Computed values

## alpha-Al2O3 (R-3c), F substitutional on O next to an Al vacancy
DFT-HSE06 results
remark: F_O–v_Al(+3) can rearrange into a lower defect; the host may rearrange around F_O–v_Al(+3); shallow levels aren't counted
highest stable charge state: 3 e

## ordered SbTeI0.75Cl0.25 (Cm)
r2SCAN+D3(BJ) results
formation energy per atom: -0.4 eV atom⁻¹

## Fm-3m Na2S (110) on top of F-43m ScPdSb (110)
r2SCAN+rVV10 results
work of interfacial separation: 1.37 J m-2
smallest cross-interface atomic separation: 2.51 Å
interface dipole: -1.34 eV

## ordered Sn0.5Ge0.5Se (Fd-3m)
PET-OMAD-S (machine-learned potential) results
ΔE relative to the R-3m configuration: 0.403 meV/atom